DFT results

monoclinic Zn2Al2S5 in C2 by DFT (r2SCAN) => unit-cell volume (18 atoms) 372.6 Å³
Ag2PtO3 in Cm by r2SCANh => unit-cell volume (24 atoms) 324.2 Å³, volume per atom 13.51 Å³
monoclinic CaSn3O7 in Cc by HSEsol => unit-cell volume (Z = 4) 523.6 Å³, volume per atom 11.90 Å³
Cu3Au-type Pd3Sn by DFT (LDA) => unit-cell volume (4 atoms) 61.10 Å³, volume per atom 15.28 Å³
cubic Al3Si in Pm-3m by DFT (r2SCAN) => unit-cell volume 61.28 Å³, number of atoms in the cell 4
orthorhombic NaIn2VCl6 in Pnnm by r2SCAN+U+rVV10 => unit-cell volume (20 atoms) 509.8 Å³, volume per atom 25.49 Å³
monoclinic Mn2Co2Ni5 in C2/m by MACE-MPA-0 (machine-learned potential) => unit-cell volume 204.7 Å³, number of formula units Z 2
tetragonal Ta3NbMo2 in P4/mmm by PET-OMat-S (machine-learned potential) => unit-cell volume (6 atoms) 103.8 Å³
trigonal KCdSbCl6 in P312 by hybrid DFT (HSE06) => unit-cell volume 286.5 Å³, number of formula units Z 1
tetragonal K2CaH2Cl2 in P4/mmm by PBE+D3(BJ) => unit-cell volume (Z = 1) 180.8 Å³
elpasolite Rb2KScF6 in Fm-3m by r2SCAN+rVV10 => unit-cell volume 719.2 Å³, number of formula units Z 4, volume per atom 17.98 Å³
orthorhombic CaNiAl3Si in Cmcm by DFT (PBE) => unit-cell volume 411.8 Å³, number of formula units Z 4
rhombohedral Ru in R-3m by DFT (PBEsol) => unit-cell volume (hexagonal axes, 9 atoms) 120.2 Å³, volume per atom 13.36 Å³
B2 PdCu in Pm-3m by DFT (PBEsol) => unit-cell volume (Z = 1) 25.99 Å³, volume per atom 12.99 Å³
tetragonal Cu2ZnSiSe4 in P-42_1m by DFT (r2SCAN) => unit-cell volume (16 atoms) 339.0 Å³
TiVMoO6 in P42nm by r2SCAN+U => unit-cell volume (18 atoms) 192.2 Å³
rhombohedral Pd3Zn in R-3m by PET-MAD-S 1.6 (machine-learned potential) => unit-cell volume (hexagonal axes, 12 atoms) 172.7 Å³
monoclinic CuOsCl6 in C2/m by r2SCAN+rVV10 => unit-cell volume 364.2 Å³, number of atoms in the cell 16
trigonal YGaTeO6 in P-31c by DFT (r2SCAN) => unit-cell volume (Z = 2) 220.3 Å³
orthorhombic Ca4Cd3ZnHf8O24 in Pmc2_1 by DFT (r2SCAN) => unit-cell volume (80 atoms) 1000 Å³, volume per atom 12.50 Å³
Ba2AuTe2F2 in P-4m2 by r2SCAN+rVV10 => unit-cell volume (Z = 1) 182.8 Å³, volume per atom 26.12 Å³
monoclinic Hg4BeSTe4 in Cm by hybrid DFT (HSE06) (remark: doubtful: the k-mesh, or the interpolation on it, may be too coarse) => unit-cell volume 614.5 Å³, number of atoms in the cell 20
Sc2CF2 in P-3m1 by DFT (r2SCAN) => unit-cell volume (5 atoms) 62.80 Å³
monoclinic CoRh3As4 in Pm by DFT (r2SCAN) => unit-cell volume (Z = 1) 121.1 Å³